Calculated properties

Ca2PdNbO6 (P21/m) / r2SCAN / vibrational free energy (50 K) 61 meV/atom / vibrational free energy (100 K) 60 meV/atom / vibrational free energy (200 K) 51 meV/atom / vibrational free energy (298 K) 34 meV/atom / vibrational free energy (600 K) -54 meV/atom / vibrational free energy (1000 K) -227 meV/atom